DFT results

1. Bi$_4$Au$_3$Sm$_3$ (space group I$\bar{4}$3d, cubic), at 300 K: r2SCAN+rVV10 lattice thermal conductivity 1.3 W/(m K), isotopically pure lattice thermal conductivity 1.4 W/(m K), lattice thermal conductivity in 100 nm grains 0.90 W/(m K), lattice thermal diffusivity 0.86 mm²/s, isochoric heat capacity 1.56 MJ/(m³ K), heat capacity weighted anharmonic linewidth percent of frequency 1.6
2. Sn$_3$Ca$_2$O$_8$ (space group C2/m, monoclinic), -1% uniaxial strain along [010]: AM05 calculated smallest direct gap 3.057 eV
3. AlIr$_2$Ti (space group I4/mmm, tetragonal): r2SCAN density of states within about 0.4 eV of the Fermi level 0.246 states/eV per atom
4. TlMg4Mn6O15 (space group R32): r2SCAN+U hole mass (in the ab plane) 0.98 m_e, hole mass (along c) 0.86 m_e
5. monoclinic wolframite NbScO$_4$, K substituting for Sc, 1 in 8: PBEsol net spin moment of the cell 2 μB, largest spin moment on one atom 0.433 μB
6. CaBeB14 (space group Imma): r2SCAN distance to the next valence band 0.51 eV
7. Al$_{12}$GaY$_4$ (space group Im$\bar{3}$m, cubic): r2SCAN mean Bader basin volume (Y) 16.5 Å³, mean Bader basin volume (Ga) 26.3 Å³, mean Bader basin volume (Al) 19.9 Å³
8. MnCo$_5$MgO$_{12}$ (space group P1, triclinic): r2SCAN+U+rVV10 exfoliation energy 25.2 meV/Å², exfoliation energy 27 meV/atom, layer step in vacuum level 0.09 eV, layer thickness between outermost nuclei 6.75 Å, layer strain when freed 0.0 %
9. K$_2$S (space group Amm2, orthorhombic): HSE06 calculated band gap 3.24 eV
10. GaRh$_5$Mg$_2$Si$_2$ (space group P4/mbm, tetragonal): r2SCAN states at the Fermi level 0.29 per eV per atom
11. NbZrO$_4$ (space group C2/m, monoclinic): HSE06 calculated band gap 1.11 eV
12. Tl3Ce2PuS6 (space group C2/m): r2SCAN+rVV10 hole mass (along b) 30 m_e
13. Ni$_2$Ta$_4$C (space group Fd$\bar{3}$m, cubic): r2SCAN volume 14.0 Å³/atom
14. Zn$_{11}$AgY (space group C2/m, monoclinic): r2SCAN width of hyperbolic range 0.00 eV, mean interband ε2 from 800 to 2500 nm 44
15. CdMgCs$_2$As$_2$ (space group P$\bar{4}$m2, tetragonal): PBEsol on HSE06 bands + SOC electron mobility at 300 K (mean over directions) 263.8 cm²/(V s), electron mobility at 300 K (in the basal plane) 318.7 cm²/(V s), electron mobility at 300 K (along c) 154.0 cm²/(V s), hole mobility at 300 K (mean over directions) 38.64 cm²/(V s), hole mobility at 300 K (in the basal plane) 54.21 cm²/(V s), hole mobility at 300 K (along c) 7.497 cm²/(V s)
16. YPTeS$_3$ (space group P$\bar{1}$, triclinic): r2SCAN + SOC valence spin splitting 0.00 meV, valence spin splitting coefficient α 0.00 eV Å, conduction spin splitting 0.00 meV, conduction spin splitting coefficient α 0.00 eV Å